DFT results

Crystal & Space group & Method & Result \\
\hline
PuCl2F2 & Cmmm, No. 65 & r2SCAN+rVV10 & Bader partial charge averaged over Pu sites 2.46 e; Bader partial charge averaged over Cl sites -0.59 e; Bader partial charge averaged over F sites -0.64 e \\
MoNb3Ta & Cm, No. 8 & r2SCAN & Bader partial charge averaged over Ta sites 0.09 e; Bader partial charge averaged over Nb sites 0.16 e; Bader partial charge averaged over Mo sites -0.57 e \\
CePb2S4 & Pbam, No. 55 & r2SCAN+rVV10 & Bader partial charge averaged over Pb sites 1.11 e; Bader partial charge averaged over Ce sites 1.97 e; Bader partial charge averaged over S sites -1.05 e \\
Cs2AmCl6 & I4/mmm & r2SCAN+rVV10 & Bader partial charge averaged over Cs sites 0.88 e; Bader partial charge averaged over Am sites 2.12 e; Bader partial charge averaged over Cl sites -0.65 e \\
Sc6AsN2S3 & C2/m & r2SCAN & Bader partial charge averaged over Sc sites 1.69 e; Bader partial charge averaged over As sites -1.70 e; Bader partial charge averaged over N sites -2.03 e; Bader partial charge averaged over S sites -1.47 e \\
NbNa2RbO4 & I-42m, No. 121 & r2SCAN & Bader partial charge averaged over Rb sites 0.84 e; Bader partial charge averaged over Na sites 0.88 e; Bader partial charge averaged over Nb sites 2.63 e; Bader partial charge averaged over O sites -1.31 e \\
HgBi2F12 & P-1, No. 2 & r2SCAN+rVV10 & Bader partial charge averaged over Bi sites 3.00 e; Bader partial charge averaged over Hg sites 1.45 e; Bader partial charge averaged over F sites -0.62 e \\
Bi2K4O5 & P-1, No. 2 & r2SCAN & Bader partial charge averaged over K sites 0.83 e; Bader partial charge averaged over Bi sites 1.57 e; Bader partial charge averaged over O sites -1.29 e \\
NbIrZn & P-62m & r2SCAN & Bader partial charge averaged over Nb sites 1.24 e; Bader partial charge averaged over Ir sites -1.36 e; Bader partial charge averaged over Zn sites 0.12 e \\
Ti3O & P312 & r2SCAN & Bader partial charge averaged over Ti sites 0.50 e; Bader partial charge averaged over O sites -1.49 e \\
C20H16Br2CuN8S2 & P-1 & r2SCAN+rVV10 & Bader partial charge averaged over Cu sites 0.96 e; Bader partial charge averaged over C sites 0.22 e; Bader partial charge averaged over N sites -0.79 e; Bader partial charge averaged over H sites 0.08 e; Bader partial charge averaged over S sites 0.42 e; Bader partial charge averaged over Br sites -0.56 e \\
Bi2Ga2Ba & I4/mmm, No. 139 & r2SCAN+rVV10 & Bader partial charge averaged over Ba sites 1.29 e; Bader partial charge averaged over Ga sites -0.06 e; Bader partial charge averaged over Bi sites -0.58 e \\